At the r2SCAN+U+rVV10 level, K₃Fe₂Cl₉ in #5 shows a cell volume V of 689.1 Å³, a number of atoms in the cell of 28 and a volume per atom of 24.61 Å³.
At the HSE06 level, AgRu₂ in #194 shows a cell volume V of 88.62 Å³, a number of atoms in the cell of 6 and a volume per atom of 14.77 Å³.
At the PBE level, Sn₂GeC in #115 shows a cell volume V of 92.82 Å³, a number of atoms in the cell of 4 and a volume per atom of 23.20 Å³.
According to r2SCAN, Li₃CoO in #166 has a cell volume V (hexagonal axes, Z = 3) of 176.9 Å³.
At the r2SCAN+D3 level, alpha-molybdenum disilicide in #139 shows a cell volume V (6 atoms) of 78.96 Å³.
According to r2SCAN+rVV10, In2BiSe in I41/amd has a cell volume V of 437.8 Å³, a number of formula units Z of 4 and a volume per atom of 27.36 Å³.
At the r2SCAN level, double perovskite Ca2MnReO6 in P21/c shows a cell volume V (Z = 2) of 233.6 Å³ and a volume per atom of 11.68 Å³.
According to r2SCAN, RuNi6Ag3 in P3m1 has a cell volume V (10 atoms) of 130.0 Å³.
At the MACE-MPA-0 (machine-learned potential) level, HoOs₂Sn₂ in #139 shows a cell volume V of 216.2 Å³ and a number of atoms in the cell of 10.
According to PET-MAD-S 1.6 (machine-learned potential), YVCu₂Si₄ in #99 has a cell volume V of 120.5 Å³ and a number of formula units Z of 1.
According to r2SCAN, SrAgP in I41md has a cell volume V (12 atoms) of 284.2 Å³ and a volume per atom of 23.68 Å³.
At the r2SCAN+D3(BJ) level, YPd2Zn3 in P6/mmm shows a cell volume V of 99.60 Å³ and a number of formula units Z of 1.
According to LDA, Ba₃CaRu₂O₉ in #164 has a cell volume V (15 atoms) of 198.1 Å³ and a volume per atom of 13.20 Å³.
According to PBEsol, ordered PbSe₀.₅Te₀.₅ in #166 has a cell volume V (hexagonal axes, 12 atoms) of 369.5 Å³.
According to r2SCAN, Bi4Fe3ScO12 in C2 has a cell volume V of 507.2 Å³ and a number of formula units Z of 2.
According to PBEsol, Tb₂CdTl₃ in #65 has a cell volume V (Z = 2) of 301.6 Å³ and a volume per atom of 25.13 Å³.